Calculated properties

| Crystal | Method | Minimum interfacial distance [Å] | Dipole-induced potential shift at the interface [eV] |
|---|---|---|---|
| Fm-3m NiSi2(111) on Pnma Ca2SiO4(100) | r²SCAN+rVV10 | 1.76 | 3.34 |
| silver(100)/arsenic pentoxide (100), coincidence cell 2 | r²SCAN+rVV10 | 2.33 | -1.74 |